DFT results

crystal  symmetry  system  functional  result
Ag2GeTeO6  P-31c  -  r²SCAN  conduction-band density-of-states effective mass 0.26 m_0; electron effective density of states (Nc) at 300 K 3.4e+18 cm⁻³; energy of the next conduction band above the lowest one 1.63 eV; effective mass (holes) 2.1 m_0; hole DOS mass mdh 5.3 m_0; Nv at 300 K 3.1e+20 cm⁻³
Pb9Cs4  P21/c  -  r²SCAN  average partial charge on cesium by Bader partitioning 0.72 e; average partial charge on lead by Bader partitioning -0.32 e
CrLiP2O7  P21  temp. 600 K  r2SCAN+U  a-axis lattice thermal conductivity 3.3 W/(m·K); κL along b 2.8 W/(m·K); lattice thermal conductivity κl in the c direction 2.8 W/(m·K)
NbHoO4  C2/c  -  r2SCAN (on a learned potential's structures, which DFT didn't relax again where its forces were small, with any size correction from that potential's own relaxations)  Em (H_i, lowest-barrier path) 0.354 eV
Ba4BiBr3  Cmmm  -  r2SCAN+rVV10  product of resistivity and electron mean free path along the least favourable axis 35.4 ×10⁻¹⁶ Ω m²
NaBaSeF  P4/nmm  -  SevenNet-0 (machine-learned potential)  formation energy per atom -2.37 eV atom⁻¹
Y2SbO2  I4/mmm  -  r²SCAN  yttrium 4d density of states at the Fermi energy per eV per yttrium atom 0.051; antimony 5s density of states at the Fermi energy per eV per antimony atom 0.018; antimony 5p density of states at the Fermi energy per eV per antimony atom 0.47; oxygen 2p density of states at the Fermi energy per eV per oxygen atom 0.011
CdPbCaBr6  P-31c  -  r2SCAN+rVV10  electric field gradient (EFG) Vzz at cadmium nuclei -0.148 ×10²¹ V/m²; Cd-site field-gradient asymmetry parameter 0.00; electric field gradient (EFG) Vzz at bromine nuclei 17.4 ×10²¹ V/m²; Br-site field-gradient asymmetry parameter 0.92; magnitude of the Br quadrupole coupling constant 130 MHz; highest NQR transition frequency for Br 73.4 MHz
Ga4Ag7Ca3  C2/m  -  r²SCAN  density of electronic states at εF 0.39 per eV per atom
Bi6Ti3TeO18  P1  -  r2SCAN shifted to the HSE06 gap  lowest photon energy with direct absorption coefficient α_dir ≥ 1 μm⁻¹ 3.98 eV; calculated absorption threshold measured from the band-gap energy 0.24 eV; lowest photon energy with direct absorption coefficient α_dir ≥ 10 μm⁻¹ 4.49 eV; direct-transition absorption coefficient α(589 nm) 0.00 per μm; theoretical maximum power conversion efficiency of a 0.5 μm thick solar cell from direct absorption 0.2 %
RhAgGeS4  Imma  -  HSE06  calculated Eg^dir 1.56 eV; calculated Eg (with SOC) 1.56 eV
IrMnAsO6  P-31c  -  r2SCAN+U  volume dependence of the magnetic moment, ∂ln m/∂ln V 0.75; bulk modulus 115 GPa